DFT results

* BaNiIn₂ (space group Cmcm): r²SCAN shear modulus G 25 GPa, Young's modulus of elasticity 63 GPa
* V₂RhGa (space group Pmmn): r²SCAN magnetization M 0.00 μ_B/atom
* La₃InO₆ (space group Cmc2₁), Mg(In): DD-RSH-CAM charge-state transition level (0/+1) referenced to the VBM 1.41 eV, charge-state transition level (0/+1) under the CBM 4.03 eV, charge-state transition level (-1/0) referenced to the VBM 2.01 eV, charge-state transition level (-1/0) under the CBM 3.42 eV
* LaFe6Sn6 (space group P6/mmm): r²SCAN E_f -0.05 eV per atom
* SrCuF4 (space group Cmc21): r2SCAN+U principal component of the electric field gradient at the strontium site 7.38 ×10²¹ V/m², quadrupole asymmetry parameter for strontium 0.24, size of the Sr NMR quadrupolar coupling CQ 54.4 MHz, highest zero-field quadrupole resonance frequency of the Sr nuclei 9.03 MHz, principal component of the electric field gradient at the copper site -23.3 ×10²¹ V/m², quadrupole asymmetry parameter for copper 0.91
* BaAl₄O₇ (space group Pmn2₁): r²SCAN cell volume per atom 13.5 A^3/atom
* CuCdI3 (space group C2/m): SevenNet-0+D3(BJ) (machine-learned potential) E_f -0.65 eV per atom
* SrCaTi₂O₆ (space group P4/mmm), 2 + 2 superlattice: revTPSS median energy of optical transitions 5.781 eV
* AgSbGa₂S₅ (space group P3m1), 2D sheet, 1 layer: LDA (remark: doubtful) work function 4.33 eV
* Sc₃HfPt₂ (space group Pmc2₁): r²SCAN DOS at the Fermi level 0.84 per eV per atom
* NaDyNiWO₆ (space group P2₁), at 600 K: r2SCAN+U size of cubic forces relative to harmonic forces in per cent for classical thermal motion 22, four-phonon share of heat-carrying phonon scattering in per cent 9, tunnelling contribution as a percentage of thermal conductivity 26
* orthorhombic FeGaO3 (space group Pna21): r2SCAN+U cell volume per atom 10.5 A^3/atom
* Zn₃AsBr₂Cl (space group Pm): r²SCAN hole effective mass (harmonic mean over directions) 0.332 m0, highest zone-center phonon frequency of the computed cell 298.8 cm^-1, excess enthalpy over a mechanical mixture of Pm Zn₃AsCl₃ and Pm Zn₃AsBr₃ -3.116 meV/atom
* Ca₅Ga₆O₁₄ (space group Cmc2₁), Gaᵢ: DD-RSH-CAM charge-state transition level (+1/+3) referenced to the VBM 4.64 eV, charge-state transition level (+1/+3) under the CBM 2.16 eV
* CeCm4N5 (space group R-3m): r²SCAN per-atom electron population of the occupied Ce(5d) states 1.6, occupied Ce 5d band center relative to the Fermi level -2.93 eV, per-atom electron population of the occupied Ce(4f) states 1.0, occupied Ce 4f band center relative to the Fermi level -1.10 eV, occupation number n_6d per Cm atom 1.5, mean energy of the occupied curium 6d states measured from EF -2.95 eV
* MgSO₄·H₂O (space group C2/c), at 300 K: r²SCAN size of cubic forces relative to harmonic forces in per cent for classical thermal motion 15